First-principles data

Compound	Space group	Functional	Remark	Result
Li8Pb3	R-3m	r²SCAN with spin–orbit coupling	The undoped crystal's own electrons and holes change the coefficient by 10 μV/K or more up to 10²⁰ per cm³ at 300 K, up to 10²¹ at 600 K and up to 10²¹ at 900 K, and the second set's often at heavier doping and lower temperature too. Those values hang on the overlap, and on giving electrons and holes the same relaxation time. r2SCAN can close a real gap. HSE06 gives these bands no gap	undoped conductivity over relaxation time (a, 300 K) 360 ×10¹⁸ per Ω m s; undoped conductivity over relaxation time (a, 600 K) 360 ×10¹⁸ per Ω m s; undoped conductivity over relaxation time (a, 900 K) 360 ×10¹⁸ per Ω m s; undoped conductivity over relaxation time (c, 300 K) 140 ×10¹⁸ per Ω m s; undoped conductivity over relaxation time (c, 600 K) 150 ×10¹⁸ per Ω m s; undoped conductivity over relaxation time (c, 900 K) 150 ×10¹⁸ per Ω m s
monoclinic Ag2BiScS4	P2/m	HSE06 with spin–orbit coupling	-	undoped conductivity over relaxation time (600 K) 6.8e-05 ×10¹⁸ per Ω m s; undoped conductivity over relaxation time (900 K) 0.0068 ×10¹⁸ per Ω m s
orthorhombic SnS	Cmcm	HSE06 with spin–orbit coupling	-	undoped conductivity over relaxation time (a, 900 K) 0.0036 ×10¹⁸ per Ω m s; undoped conductivity over relaxation time (b, 900 K) 0.0046 ×10¹⁸ per Ω m s; undoped conductivity over relaxation time (c, 900 K) 0.0021 ×10¹⁸ per Ω m s
monoclinic As2Se3	P21/c	r²SCAN with spin–orbit coupling	-	undoped conductivity over relaxation time (best conducting, 900 K) 0.0019 ×10¹⁸ per Ω m s; undoped conductivity over relaxation time (second, 900 K) 0.0013 ×10¹⁸ per Ω m s; undoped conductivity over relaxation time (third, 900 K) 0.00071 ×10¹⁸ per Ω m s
tetragonal NaMgSb	P4/nmm	r²SCAN with spin–orbit coupling	-	undoped conductivity over relaxation time (a, 600 K) 2.6e-05 ×10¹⁸ per Ω m s; undoped conductivity over relaxation time (a, 900 K) 0.0039 ×10¹⁸ per Ω m s; undoped conductivity over relaxation time (c, 600 K) 1.5e-05 ×10¹⁸ per Ω m s; undoped conductivity over relaxation time (c, 900 K) 0.0021 ×10¹⁸ per Ω m s
BaNbO3	P63/mmc	HSE06 with spin–orbit coupling	-	undoped conductivity over relaxation time (600 K) 0.0025 ×10¹⁸ per Ω m s; undoped conductivity over relaxation time (900 K) 0.067 ×10¹⁸ per Ω m s
Ca2Sn	Pnma	HSE06 with spin–orbit coupling	-	undoped conductivity over relaxation time (300 K) 0.0012 ×10¹⁸ per Ω m s; undoped conductivity over relaxation time (600 K) 0.14 ×10¹⁸ per Ω m s; undoped conductivity over relaxation time (900 K) 0.84 ×10¹⁸ per Ω m s
TlSe-type TlInSe2	-	r²SCAN with spin–orbit coupling	The undoped crystal's own electrons and holes change the coefficient by 10 μV/K or more up to 10¹⁸ per cm³ at 900 K, and the second set's often at heavier doping and lower temperature too. Those values hang on the gap, and on giving electrons and holes the same relaxation time. r2SCAN usually makes a gap too narrow. HSE06 gives these bands a gap of 0.89 eV	undoped conductivity over relaxation time (a, 600 K) 0.0031 ×10¹⁸ per Ω m s; undoped conductivity over relaxation time (a, 900 K) 0.056 ×10¹⁸ per Ω m s; undoped conductivity over relaxation time (c, 600 K) 0.0023 ×10¹⁸ per Ω m s; undoped conductivity over relaxation time (c, 900 K) 0.048 ×10¹⁸ per Ω m s